Simulation summary

hexagonal Y6CrSb2 (space group No. 189) | r2SCAN+rVV10 | ρ × λ (worst axis) 67.7 ×10⁻¹⁶ Ω m² | spin polarization of the current 46 %